Calculated properties

According to r²SCAN + spin-orbit coupling, Co<sub>2</sub>Ni<sub>2</sub>Rh in C2/m, #12 has a magnetocrystalline anisotropy (MCA) of 0.024 meV per magnetic atom, a μ₀H_K of 0.52 T, a dimensionless magnetic hardness (κ) of 0.45, an upper bound on (BH)_max of 314 kJ/m³ and a net spin magnetization of 1.28 T.
According to r²SCAN, LiGaAs<sub>2</sub>O<sub>7</sub> in C2, #5 has a ΔE<sub>f</sub> of -1.68 eV atom⁻¹.
At the HSE06 level, a fluorine vacancy defect in rhombohedral AlF<sub>3</sub> shows a (+/0) defect level above the top of the valence band of 7.46 eV, a (+/0) defect level below the bottom of the conduction band of 3.06 eV, a (0/-) defect level above the top of the valence band of 7.84 eV and a (0/-) defect level below the bottom of the conduction band of 2.68 eV.
At the r²SCAN+rVV10 level, LaPt<sub>2</sub>(100)/LaMg<sub>2</sub>(100) shows a work of separation W<sub>sep</sub> of 2.68 J m⁻², a shortest film–substrate distance of 2.60 angstrom and a ΔΦ (LaPt<sub>2</sub> relative to LaMg<sub>2</sub>) of 1.09 eV.